zirconium monotelluride (space group I4₁md) / r2SCAN / softest optical mode frequency at q = 0 (negative if unstable) 105.8 1/cm
Li₇AuN₂ (space group Cmmm), point defect C(N), 1 of 12 replaced / LC-ωPBE / calculated max. energy gap near E_F 3.660 eV / calculated E_gap (HOMO-LUMO) 3.660 eV / net spin magnetic moment per cell 1 μ_B / highest spin magnetic moment among all atomic sites 0.524 μ_B
LaMg₅Ge₂ (space group Immm) / r2SCAN / width of the energy range where the principal components of Re ε differ in sign 0.00 eV / average interband ε₂ between 800 and 2500 nm 39
Mg₄NiPtS₈ (space group C2/m), ε_[100] = +0.8%, uniaxial / PBEsol+DMFT / largest long-lived d-shell local moment in the paramagnetic state 0.166 μ_B / largest instantaneous d-shell magnetic moment 1.136 μ_B / quasiparticle mass enhancement 1/Z 1.112
Hf₄Fe₃Ir (space group Pmmm) / r2SCAN / average Bader charge of Hf 1.40 e / average Bader charge of Fe -1.17 e / average Bader charge of Ir -2.09 e
1T-PtTe₂(0001)/monoclinic NbAs₂(201̄) junction / r²SCAN+rVV10 / ideal work of separation 0.68 J/m² / shortest interfacial contact distance 2.72 angstrom / work function of PtTe₂ minus that of NbAs₂ -0.61 eV
Na₃Zr₄Se₇ (space group C2/m) / r2SCAN / intermediate principal plasma energy normalized to the largest 0.46 / flat-surface solar absorptance 60 % / visible light transmittance of a film 200 nm thick 0.00 % / −ε_1/ε_2 at 555 nm 0.00 / reflectance at 555 nm 33 % / reflectance difference between polarizations at 555 nm 7 points
Sr₄P₂Te (space group Fd3̄m), calculated at 300 K / r²SCAN+rVV10 / phononic part of the thermal conductivity 2.0 W/m-K / k_L (no isotope scattering) 2.1 W/m-K / phonon thermal conductivity κ_ph in grains of size 100 nm 1.5 W/m-K / phononic thermal diffusivity 2.0 mm²/s / C_V 1.01 MJ/(m³ K) / heat-capacity-weighted anharmonic linewidth (% of frequency) 2.0
alpha-dimagnesium tricarbide, point defect Liᵢ / a hydrogen-like model (on r²SCAN's band mass) (remark: a hydrogen-like estimate) / donor level below the CBM 0.08 eV / deepest defect energy level (above the VBM or below the CBM, whichever is closer) 0.08 eV
Au₂Pb/AlN(0001̄) / r²SCAN with HSE06 band edges (remark: this method failed its lab check) / Schottky barrier Φ_n 3.54 eV / Schottky barrier Φ_p 2.07 eV
LaYO₂(O₂) (space group Cm) / HSE06 / calculated bandgap 5.52 eV
C15H13FO3S (space group P-1) / r²SCAN+rVV10 / minimum carbon–hydrogen bond distance d_min 1.08 angstrom / minimum carbon–oxygen bond distance d_min 1.22 angstrom / minimum carbon–fluorine bond distance d_min 1.34 angstrom / nearest-neighbour C–C distance 1.38 angstrom / minimum oxygen–sulfur bond distance d_min 1.45 angstrom